[DFT (r2SCAN)] NiPt intermetallic [R3̄m]: minimum nickel–platinum bond distance d_min = 2.63 Å
[r²SCAN+rVV10] CsAlP₂Se₆S [C2]: minimum phosphorus–sulfur bond distance d_min = 2.15 Å, minimum phosphorus–selenium bond distance d_min = 2.18 Å, minimum aluminum–selenium bond distance d_min = 2.54 Å, minimum cesium–sulfur bond distance d_min = 3.54 Å
[DFT (r2SCAN)] LaRhGe₃ (lanthanum rhodium germanide) [I4mm]: minimum rhodium–germanium bond distance d_min = 2.41 Å, minimum lanthanum–germanium bond distance d_min = 3.24 Å
[DFT (r2SCAN)] Ti₅N₃H₂ [R3̄m]: minimum titanium–nitrogen bond distance d_min = 2.07 Å, minimum titanium–hydrogen bond distance d_min = 2.13 Å
[DFT (r2SCAN)] Sc₂FeIr₉ intermetallic [P4/mmm]: minimum iron–iridium bond distance d_min = 2.67 Å, shortest Ir–Ir distance = 2.67 Å, minimum scandium–iridium bond distance d_min = 2.74 Å
[r²SCAN+rVV10] YInTe₂ (yttrium indium telluride) [Amm2]: minimum indium–tellurium bond distance d_min = 2.84 Å, minimum yttrium–indium bond distance d_min = 3.18 Å
[r²SCAN+U+rVV10] Tl₂InCrCl₆ (thallium indium chromium chloride) [R3̄]: minimum chromium–chlorine bond distance d_min = 2.36 Å, minimum indium–chlorine bond distance d_min = 3.00 Å, minimum thallium–chlorine bond distance d_min = 3.22 Å
[DFT (r2SCAN)] ScNb₄S₈ (scandium niobium sulfide) [P6₃/mmc]: minimum niobium–sulfur bond distance d_min = 2.45 Å, minimum scandium–sulfur bond distance d_min = 2.57 Å
[DFT (r2SCAN)] RaCa2In6O12 [P-6]: minimum indium–oxygen bond distance d_min = 2.14 Å, minimum calcium–oxygen bond distance d_min = 2.39 Å, minimum radium–oxygen bond distance d_min = 2.75 Å
[r²SCAN+rVV10] MnAuTe₂ (manganese gold telluride) [P2₁/m]: minimum gold–tellurium bond distance d_min = 2.59 Å, minimum manganese–tellurium bond distance d_min = 2.74 Å
[r²SCAN+rVV10] Tl₂Mn₂TiTe₆ (thallium manganese titanium telluride) [C2/m]: minimum titanium–tellurium bond distance d_min = 2.78 Å, minimum manganese–tellurium bond distance d_min = 2.79 Å, minimum thallium–tellurium bond distance d_min = 3.30 Å
[r²SCAN+rVV10] KTlWSe₄ (potassium thallium tungsten selenide) [P2₁/m]: minimum tungsten–selenium bond distance d_min = 2.31 Å, minimum potassium–selenium bond distance d_min = 3.26 Å, minimum thallium–selenium bond distance d_min = 3.29 Å
[DFT (r2SCAN)] Ta4Ir5Ga [Pmmm]: minimum iridium–gallium bond distance d_min = 2.74 Å, minimum tantalum–iridium bond distance d_min = 2.77 Å
[r²SCAN+rVV10] Mn2PdTe6 [P-31m]: minimum manganese–tellurium bond distance d_min = 2.72 Å, minimum palladium–tellurium bond distance d_min = 2.72 Å
[r²SCAN+U+rVV10] K2CuMnBr6 [I4/m]: minimum copper–bromine bond distance d_min = 2.44 Å, minimum manganese–bromine bond distance d_min = 2.59 Å, minimum potassium–bromine bond distance d_min = 3.38 Å
[DFT (r2SCAN)] Ca4Ir8P7 [P21/m]: minimum iridium–phosphorus bond distance d_min = 2.27 Å, minimum calcium–phosphorus bond distance d_min = 2.73 Å